| formula | space group | system | functional | remark | heat of formation [eV/atom] | lab value |
|---|---|---|---|---|---|---|
| MoAu2Cu | P4/mmm, #123 | - | DFT-r2SCAN | - | 0.14 | - |
| RbHPO3F | P21/c, #14 | - | DFT-r2SCAN | - | -2.29 | - |
| UTeBr | Pmmn, #59 | - | r2SCAN+rVV10 | - | -1.30 | - |
| Pb4CdSe5 | Immm, #71 | - | PET-OMat-S (machine-learned potential) | - | -0.54 | - |
| Na2PaNpN4 | P2/m, #10 | - | DFT-r2SCAN | - | -1.27 | - |
| Co3CrO8 | Cc, #9 | - | r2SCAN+U | - | -1.10 | - |
| V4C2P | Cmcm, #63 | - | DFT-r2SCAN | - | -0.72 | - |
| ErH2Cl | P-3m1, #164 | - | r2SCAN+rVV10 | - | -1.46 | - |
| Ba2LaRh | P4/nmm, #129 | - | DFT-r2SCAN | - | -0.36 | - |
| InAl2P2Sb | Imm2, #44 | - | rSCAN | doubtful: it includes the strain energy of another functional's geometry | -0.47 | - |
| BaMg2SbBi | P3m1, #156 | - | PET-OMAD-S (machine-learned potential) | - | -0.71 | - |
| NaLiPuCl5 | C2/c | - | r2SCAN+U | - | -2.22 | - |
| rutile hafnium oxide | - | - | r2SCAN+rVV10 | - | -3.81 | HfO2 (phase not stated): formation enthalpy = -1140 kJ/mol (293 K) |
| Sc4Ir2CoNi | R-3m, #166 | (1,1) superlattice | MACE-MPA-0 (machine-learned potential) | - | -0.75 | - |
| InAl3P2As2 | Cmm2 | - | MS1 | - | -0.57 | - |
| C17H15BrF3NO3 | P21 | - | r2SCAN+rVV10 | - | -0.28 | - |